Simulation summary

With r2SCAN+rVV10, we obtain for the (001) tetragonal SnPb4Au2Pt4Zr4Mg surface in I-4 (remark: may be polar) a surface energy of 1.5 J/m2.
Calculations on the (20-1) monoclinic Ga5Rh2 surface in C2/c with r²SCAN yield a surface energy of 1.0 J/m2.